Simulation summary

Q: What does PBEsol+DMFT give for GaMnSc2 (P4/mmm, No. 123)?
A: The maximum long-time d-shell magnetic moment in the paramagnetic phase is 3.074 Bohr magnetons and the maximum equal-time d-shell moment is 3.340 Bohr magnetons.

Task: estimate the HISS result for the Al4RhY2Ge2 (100) surface (I4/mmm, No. 139) (8.3 Å film).
Answer: work function Φ 4.05 eV

Q: What does r2SCAN give for VSrTeO6 (P-31c, No. 163)?
A: The band gap pressure coefficient is -2.3 meV/GPa, the calculated band gap volume deformation potential is 0.21 eV, the calculated derivative of the smallest direct gap with respect to ln V is 0.20 eV, the logarithmic volume derivative of the magnetic moment is 0.18 and the bulk modulus of elasticity is 92.3 GPa.

Task: estimate the r2SCAN+U+rVV10 result for MnK2RbBr6 (P2_1/c, No. 14).
Answer: principal component of the electric field gradient at the rubidium site 3.07 ×10²¹ V/m², EFG asymmetry parameter η at the Rb site 0.74, Rb NQCC (absolute value) 9.93 MHz, max. NQR freq. (Rb) 5.39 MHz, principal component of the electric field gradient at the potassium site 1.00 ×10²¹ V/m² and EFG asymmetry parameter η at the K site 0.88

Task: estimate the SOGGA11 result for YTeBr (Pmmn) (-1% biaxial strain in the (001) plane).
Answer: calculated smallest valence-to-conduction band gap at the same k-point 1.633 eV

Q: What does HSE06 give for O vacancy in Sr3Sc4O9 (R3) (site 9b at 0.01 0.57 0.03) (remark: The perfect crystal gains by a distortion that a defect or a carrier set off in another calculation, so it is probably unstable at 0 K, and these numbers are for the undistorted form)?
A: The transition level ε(2+/+) measured from the VBM is 3.69 eV, the transition level ε(2+/+) measured down from the CBM is 1.38 eV, the transition level ε(+/0) measured from the VBM is 4.09 eV, the transition level ε(+/0) measured down from the CBM is 0.98 eV, the transition level ε(0/-) measured from the VBM is 4.69 eV and the transition level ε(0/-) measured down from the CBM is 0.38 eV.

Q: What does r2SCAN+rVV10 give for NpK2GeSe4 (P2/m, No. 10)?
A: The total magnetic moment per atom is 0.00 Bohr magnetons per atom.

Task: estimate the r2SCAN+rVV10 result for C28H24N2O2S (C2).
Answer: modulus of rigidity (G) 3.2 GPa, modulus of elasticity 8.8 GPa, Poisson's ratio (μ) 0.38, ρ 1.40 g/cm^3, bulk modulus of elasticity 11.7 GPa and Ranganathan–Ostoja-Starzewski anisotropy index 6.2

Task: estimate the PBEsol result for CrInCaF6 (P312, No. 149) (on the lattice of CaInVF6).
Answer: largest on-site spin moment 2.510 Bohr magnetons

Q: What does r2SCAN give for Ni3PdSi4 (Amm2, No. 38)?
A: The room-temperature resistivity is 12.6 micro-ohm cm.

Q: What does r2SCAN give for Ca3La3B5O15 (P6_3mc, No. 186) (at 600 K)?
A: The cubic anharmonic force as a percentage of the harmonic force at classical thermal displacements is 19, the 100 × τ_4ph⁻¹/τ_total⁻¹ for heat-carrying modes is 14 and the coherence contribution to lattice thermal conductivity in percent is 58.

Q: What does r2SCAN+rVV10 give for Cs3IBr (P2_1/m, No. 11)?
A: The D(E_F) is 0.21 per eV per atom.

Q: What does r2SCAN give for Ga2V3TiC2 (P3m1, No. 156)?
A: The room-temperature resistivity is 32.2 micro-ohm cm.

Q: What does MACE-MPA-0 (machine-learned potential) give for Co3RuPtNi3 (Fmmm)?
A: The compression modulus is 214 GPa.

Task: estimate the r2SCAN+rVV10 result for Si-Al-O-N glass (cation ratio Si:Al = 81:19, N/(N+O) = 0.48) (remark: a learned potential made the glass).
Answer: clamped-ion relative permittivity 3.20 and static dielectric constant ε_0 7.16

Q: What does Boltzmann equation in PET-MAD, on a structure that the potential relaxed and DFT didn't give for Mg2SeS (R3m, No. 160) (temperature: 300, grain: 20)?
A: The off-diagonal fraction κ_OD/κ_L at 300 K (phonon Boltzmann transport, MLFF) is 0.56 %, the τ_4ph⁻¹/τ_tot⁻¹ for heat-carrying phonons at T = 300 K (machine-learned potential, Boltzmann equation) is 10.8 %, the phonon mean free path at 50% cumulative lattice thermal conductivity at 300 K (BTE, machine-learning potential) is 76.4 nm, the lattice thermal conductivity along the a axis at 300 K from the Boltzmann transport equation with a machine learning interatomic potential is 23.43 W/mK, the MLIP-based phonon thermal conductivity in the b direction at 300 K from Boltzmann transport theory is 23.43 W/mK and the κ_L along c at 300 K (MLIP-BTE) is 15.70 W/mK.

Q: What does r2SCAN+rVV10 and r2SCAN give for TeS (P1, No. 1)?
A: The largest thickness-shear coupling k² is 47.1 %, the largest thin-film piezoelectric coefficient e_31,f is 1.13 C m⁻² and the energy harvesting figure of merit in the optimum orientation is 7.7 GPa.

Q: What does HSE06 give for Li on Ga's site next to Sc on Ga's site in wurtzite GaN (P63mc)?
A: The net magnetic moment of the defect with charge -1 is 1 Bohr magnetons and the net magnetic moment of the defect with charge -2 is 0 Bohr magnetons.

Task: estimate the r2SCAN+rVV10 result for Tc2HgSrO8 (P-3m1, No. 164).
Answer: convex hull distance ΔE_hull 84 meV per atom, E_coh per atom 4.96 eV/atom, ρ 3.93 g/cm^3 and spin-orbit-corrected formation energy per atom -1.721 eV/atom

Q: What does r2SCAN+SOC give for ZrTaN (P4/nmm)?
A: The cell volume per atom is 14.5 Å^3/atom.

Q: What does r2SCAN+rVV10 give for NpGaIn2Cl6 (R3, No. 146)?
A: The effective mass of electrons in the (001) plane is 18 m0 and the electron m* (∥ c) is 11 m0.

Q: What does r2SCAN give for Cu2Pd9Cr (P4/mmm, No. 123)?
A: The average QTAIM charge of Cr is 1.04 e, the average QTAIM charge of Pd is -0.18 e and the average QTAIM charge of Cu is 0.31 e.

Q: What does r2SCAN+rVV10 give for MnNa6Te4 (P6_3mc, No. 186)?
A: The magnitude of the Mn spin magnetic moment with spin-orbit coupling is 4.32 Bohr magnetons.

Task: estimate the r2SCAN+rVV10 and r2SCAN result for KNaTe (Pnma).
Answer: dimensionless Fröhlich coupling strength for electrons 1.54, polaron binding energy E_pol (electron) 31 meV, polaron mass for electrons 0.31 m0, hole–LO-phonon Fröhlich coupling α_h 3.49, E_bind of the hole polaron 72 meV and average energy of the polar longitudinal-optic modes 20 meV

Task: estimate the r2SCAN+rVV10 result for PaPdNaTe3 (Cmcm, No. 63).
Answer: convex hull distance ΔE_hull 0.0 meV per atom, E_coh per atom 4.28 eV/atom, ρ 7.26 g/cm^3 and spin-orbit-corrected formation energy per atom -0.959 eV/atom

Q: What does r2SCAN give for Sc9B6N4H4 (P3m1, No. 156)?
A: The decomposition energy ΔE_d (compound minus competing phases) is 33 meV per atom and the total density of states (TDOS) at E_F is 0.22 per eV per atom.

Q: What does r2SCAN give for Mg8La (I4/mmm, No. 139)?
A: The reflectance at 450 nm is 72 %, the reflectance at 550 nm is 79 %, the reflectance at 633 nm is 76 % and the reflectance at 650 nm is 76 %.

Q: What does r2SCAN with HSE06 band edges give for the interface between PtGe2 and InP(110) (remark: this method failed a lab check: a barrier's change between two contacts on one III–V crystal; this method failed a lab check: a barrier's change between two nitrides or other such compounds on Si or Ge)?
A: The Schottky barrier height for electrons is 0.531 eV and the Schottky barrier height for holes is 0.805 eV.

Task: estimate the r2SCAN result for Sc5SeS4 (R-3m, No. 166).
Answer: ΔH_f -2.05 eV/atom

Task: estimate the r2SCAN with HSE06 band edges result for a nitrogen dopant on an oxygen site (NO) in RbNbO3 (rubidium niobate) (P4mm, No. 99) (site 2c at 0.5 0 0.6).
Answer: zero-phonon transition energy for electron capture by the q = 0 defect 1.54 eV, reorganisation energy λ for electron capture by a centre of charge 0 1.29 eV, average phonon energy ⟨ħω⟩ for electron trapping at a defect of charge 0 61 meV, HR factor S, lower limit (e⁻ capture, charge state 0) 21.1 and classical barrier for electron capture by multiphonon emission at a center of charge 0 0.01 eV

Q: What does r2SCAN+rVV10 give for TiOF (titanium(III) oxyfluoride) (P2_1/c, No. 14) (remark: the magnetic order is undecided)?
A: The total magnetic moment per atom is 0.33 Bohr magnetons per atom.

Q: What does r2SCAN give for NbNiPt5 (P4/mmm)?
A: The average nickel spin moment with its induced spin polarisation included is 1.78 Bohr magnetons.